Task: estimate the DFT (r2SCAN) result for rhombohedral SrW6S8 (space group R-3, no. 148).
Answer: unscreened Drude plasma energy 1.34 eV, unscreened plasma energy (minimum over polarisation directions) 1.28 eV, lowest-energy plasmon 19.87 eV, solar-weighted absorptance of an optically thick sample 67 %, VLT (10 nm film) 42 % and hyperbolic window width 0.00 eV

Task: estimate the G0W0 from r2SCAN result for cubic ScGa (space group Pm-3m, no. 221).
Answer: inelastic lifetime τ of 2 eV electrons in the G0W0 approximation 3.15 fs, G₀W₀ IMFP for 2 eV electrons 1.2 nm, G₀W₀ IMFP for 5 eV electrons 0.5 nm, τh at 2 eV (G₀W₀) 6.3 fs and hole λ_inel (2 eV, G₀W₀) 4.6 nm

Q: What does hybrid DFT (HSE06) give for the Sb_i defect in cubic Al8SbAs7 (space group F-43m, no. 216)?
A: The (3+/+) charge transition level above the VBM is 0.11 eV and the (3+/+) charge transition level below the CBM is 1.58 eV.

Q: What does r2SCAN+rVV10 give for SiO2 (001) (P41212) deposited on SnO2 (100)?
A: The work of interfacial separation is 2.05 J/m2, the closest atomic contact across the interface is 1.67 Å and the interfacial dipole energy is 3.73 eV.

Task: estimate the PET-MAD-S 1.6 (machine-learned potential) result for rhombohedral Mg2Zn3Al (space group R-3m, no. 166).
Answer: lowest optical-branch frequency at the BZ center (negative for an imaginary mode) 71.45 cm-1

Q: What does r2SCAN shifted to the HSE06 gap+SOC give for cubic SrCaAgSb (space group F-43m, no. 216)?
A: The direct absorption coefficient at 589 nm is 32 per μm and the ideal solar cell efficiency for a 0.5 μm thick absorber with direct absorption only is 0.9 %.

Q: What does DFT (r2SCAN) give for YBi2WO8 (space group Cmmm)?
A: The cell volume per atom is 14.5 Å^3/atom.

Q: What does r2SCAN+U give for tetragonal Cs2BaCu2F7 (space group I4/mmm, no. 139)?
A: The largest magnetic moment from the spin density integrated over an atomic sphere is 0.40 Bohr magnetons.

Task: estimate the DFT (r2SCAN) result for orthorhombic La2Ag2Au (space group Amm2, no. 38).
Answer: hyperbolic window width 0.00 eV and mean imaginary dielectric constant ε₂ due to interband transitions at wavelengths of 800 to 2500 nm 43

Q: What does r2SCAN+D3(BJ) give for CF5NS2 (space group P-1) (at 2 GPa)?
A: The longest N bond length in the first coordination shell is 1.218 Å and the ΔV/V0 is -12.29 %.

Task: estimate the r2SCAN+rVV10 result for melt-quenched amorphous TaAlOx (Ta:Al = 57:43) (remark: a learned potential made the glass).
Answer: harmonic phonon specific heat at 500 K 0.446 kJ/(kg K) and harmonic phonon specific heat at 600 K 0.466 kJ/(kg K)

Task: estimate the hybrid DFT (HSE06) result for AgAlO2 (space group P63/mmc) (+3.6% shear strain between [11-20] and [1-100]).
Answer: mean nearest-neighbour (NN) spacing 1.948 Å, minimum distance from Al to its nearest neighbors 1.897 Å and longest Al bond length in the first coordination shell 1.947 Å